Within r2SCAN, MnErC₂ [Amm2, #38] (remark: 4f moments left out) is found to have a largest atomic moment of 2.45 μB, a magnetisation of 0.58 T, a size of the spin polarisation at Fermi level of 26 % and a lead of parallel spins over the best other order of 19 meV per magnetic atom.
Within SevenNet-l3i5+D3(BJ) (machine-learned potential), Al₃NP₂ [P3m1, #156] ((0001)-plane biaxial strain: +3%, cell clamped out of plane) (remark: without LO-TO splitting) is found to have a highest zone-center phonon frequency of 626 cm⁻¹.
Within PBEsol, Al₂PAs [P3m1, #156] is found to have a lattice constant a of 3.934 Å, a lattice constant c of 6.464 Å, a density of 3.065 g/cm³ and a mean distance to the nearest neighbour of 2.395 Å.
Experimentally, K2CsSb (Fm-3m) has a band gap of 1.0 eV (cubic, AlCu2Mn type, p-type). Within HSE06, cubic K₂CsSb is found to have a calculated smallest direct gap of 1.749 eV.
Within r2SCAN+D3(BJ), a two-dimensional (2D) nanosheet of 2H-WSSe (layer count 3) is found to have a cleavage energy of 0.5 J/m².
Within r2SCAN, H2CaCdO2Cl2 [P3m1] (1 + 1 superlattice) is found to have a formation energy of -1.8 eV per atom.
Within PBE+D3, cubic BAs [F4̄3m, #216] (+2.4% uniaxial strain parallel to [111]) is found to have a lowest optical phonon at the zone centre (negative if imaginary) of 663.0 cm⁻¹.
CoO [P6₃/mmc, #194] (double counting: following, kelvin: 600) was studied in PBEsol+DMFT at 600 K, paramagnetic, where its gap of the paramagnet by DMFT equals 3.4 eV, its paramagnet's largest lasting local moment along one axis by DMFT equals 2.9 μB and its largest instantaneous local moment along one axis by DMFT equals 2.89 μB.
Within PBEsol, Pd₂ZrSi₂ [I4/mmm, #139] is found to have a density of states within about 0.2 eV of the Fermi level of 0.534 states/eV per atom, a shear modulus (Hill average) of 61.43 GPa, a Young's modulus (Hill average) of 165.2 GPa, an elastic constant C11 of 223.4 GPa, an elastic constant C12 of 136.6 GPa and an elastic constant C13 of 150.5 GPa.
Within r2SCAN+rVV10, SnBiAsTe [P3m1] is found to have a volume of 32 Å³ per atom.
Within r2SCAN, Ag₄MgCa [Cmmm, #65] is found to have a formation energy of -0.2 eV per atom.
Ti₄Ba₃F₁₈ [R3, #146] was studied in a learned potential, which relaxed it where DFT didn't, where its volume, as a learned potential alone relaxes it equals 15.11 Å³ per atom, its formation energy, as a learned potential alone relaxes it equals -3.788 eV per atom and its energy above rivals, as a learned potential alone relaxes it equals 14 meV per atom.